DD-PBE0 run on Sc2ZnGeO6 (space group R3), +1.8% shear strain between [11-20] and [1-100] finished: calculated smallest direct gap = 5.869 eV
r²SCAN+rVV10 run on Sr5Te4Se (space group I4/mmm), at 300 K finished: lattice thermal conductivity within one 100 nm grain (a) = 5.0 W/(m K), lattice thermal conductivity within one 100 nm grain (b) = 5.0 W/(m K), lattice thermal conductivity within one 100 nm grain (c) = 2.9 W/(m K)
r²SCAN + spin-orbit coupling run on beta-LiRhO2, mobile holes (h⁺) (remark: The undoped crystal's own electrons and holes change the coefficient by 10 μV/K or more up to 10¹⁸ per cm³ at 900 K, and the second set's often at heavier doping and lower temperature too. Those values hang on the gap, and on giving electrons and holes the same relaxation time. r2SCAN usually makes a gap too narrow. HSE06 gives these bands a gap of 3.38 eV; The holes are so heavy that they may hop rather than move in bands, which the calculation assumes) finished: highest power factor over relaxation time (300 K) = 13 ×10¹⁰ W/(m K² s), highest power factor over relaxation time (600 K) = 14 ×10¹⁰ W/(m K² s), highest power factor over relaxation time (900 K) = 13 ×10¹⁰ W/(m K² s)
r2SCAN meta-GGA run on VCu2Zn (space group P4/mmm) finished: largest atomic moment = 1.55 μB, magnetisation = 0.00 T, size of the spin polarisation at Fermi level = 0.00 %, lead of parallel spins over the best other order = -144 meV per magnetic atom
r²SCAN+rVV10 with HSE06 band edges run on Fm-3m ScAs(100) on P43212 Cu2S(101) (remark: this method failed a lab check: a barrier's change between two metals on one substrate) finished: electron barrier = 0.609 eV, hole barrier = 0.708 eV
r2SCAN meta-GGA run on cubic perovskite SrNbO3 (space group Pm-3m), (210) surface, ending in half a plane of SrO over NbO2 finished: tensile surface stress averaged over directions = 1.9 N/m
r2SCAN meta-GGA run on La2RhSn4 (space group Amm2) finished: states at Fermi level with spin-orbit coupling = 0.52 per eV per atom
HSE06 hybrid DFT run on Ca4N2S(130) surface (space group Cmcm), CaS-terminated, with 2 Ca beneath, from the bulk band edges finished: surface electron affinity = 1.67 eV